zinc-blende CdS [#216] was studied in PBE+D4, where its unit cell volume (Z = 4) equals 201.2 Å³.